Calculated properties

Task: estimate the r2SCAN result for rhombohedral AlPt6Ba2Si in R-3m, #166.
Answer: CIE L* 76, CIELAB a* 1, b* coordinate in CIELAB colour space -2 and colour coordinate C* (CIELAB) 2

Q: What does r2SCAN give for B2 CuPd?
A: The CIE L* is 82, the CIELAB a* is 1, the b* coordinate in CIELAB colour space is 3 and the colour coordinate C* (CIELAB) is 3.